When the 151Eu Mössbauer spectrum of tetragonal EuMoO4 in I4_1/a is calculated with r2SCAN meta-GGA, the isomer shift against EuF3 (Eu) is -10.0 mm/s, the quadrupole coupling (Eu) is -7.78 mm/s, the field gradient Vzz (Eu) is -6.19 ×10²¹ V/m² and the field gradient's asymmetry (Eu) is 0.00.